Crystal & Space group & System & Functional & Remark & Result \\
\hline
Al4Ir2NiCa & R-3m & - & r²SCAN & - & magnetic moment 0.08 Bohr magnetons per atom \\
NiAs-type titanium arsenide & - & - & r²SCAN & - & lattice vibrational free energy at 50 K 37 meV per atom; lattice vibrational free energy at 100 K 34 meV per atom; lattice vibrational free energy at 200 K 20 meV per atom; lattice vibrational free energy at 298 K -5 meV per atom; lattice vibrational free energy at 600 K -123 meV per atom; lattice vibrational free energy at 1000 K -338 meV per atom \\
TiO2 & - & Cl migration by the interstitial mechanism, rutile, charge -1 & RPA+ on HSE06's orbitals & r2SCAN's barrier changed by +0.42 eV from the smaller supercell to the larger, so it may not be converged in the cell's size; In r2SCAN another form that isn't compact lies up to 0.5 eV below the one that the barrier counts from; r2SCAN's value in the smaller cell, where this and the later corrections are taken, differs from the larger cell's by 0.29 eV; this method missed its lab check & ΔEm for three-dimensional migration 1.47 eV \\
Mg2Ge3O8 & C2/m & N(O) defect, Wyckoff position 4i (0.1, 0, 0.37) & r²SCAN with HSE06 band edges & further charges may be stable & E_ZPL (electron capture, initial charge 0) 2.89 eV; relaxation energy E_rel (electron capture, initial charge 0) 1.24 eV; mean phonon energy of the q → q − 1 electron-capture transition with q = 0 70 meV; lower bound to the Huang-Rhys S factor for electron capture at a centre in charge state 0 17.7; classical barrier for electron capture by multiphonon emission at a center of charge 0 0.55 eV; vertical emission energy for radiative electron capture by the 0 state 1.65 eV \\
magnesium tin nitride (MgSnN2) & I-42d & V(N) defect & r²SCAN with HSE06 band edges & - & E_ZPL (electron capture, initial charge +2) 1.92 eV; mean phonon energy of the q → q − 1 electron-capture transition with q = +2 43 meV; vertical emission energy for radiative electron capture by the +2 state 1.48 eV \\
Sc2MgI6 & C2/m & - & r²SCAN+rVV10 shifted to the HSE06 gap & - & calculated absorption edge offset above Eg 0.03 eV; direct absorption edge (α = 10 μm⁻¹) 0.53 eV; direct absorption coefficient at 589 nm 19 per μm; ideal solar conversion efficiency of a 0.5 micron thick PV cell without phonon-assisted absorption 10.8 % \\
PtC10N2H8Cl4 & P-1 & - & r²SCAN+rVV10 & - & carbon 2p occupation number per atom 2.8; occupied C 2p band centre relative to the VBM -5.80 eV; chlorine 3p occupation number per atom 5.3; occupied Cl 3p band centre relative to the VBM -2.86 eV \\
La2W2Si2C & C2/m & - & r²SCAN & - & ΔHf -0.50 eV per atom \\